molybdenum manganese nitride MoMnN (P2/c, monoclinic) / PET-OMat-S (machine-learned potential) / unit-cell volume 133.1 Å³ / number of formula units Z 4
NaOH·H2O (Cc, monoclinic) / DFT-r2SCAN / unit-cell volume 215.5 Å³ / number of atoms in the cell 24 / volume per atom 8.980 Å³